rock-salt HfN in Fm-3m, +3% biaxial strain in the (001) plane; SevenNet-0 (machine-learned potential); lowest ω_opt(Γ) (< 0 if imaginary): 287.3 cm⁻¹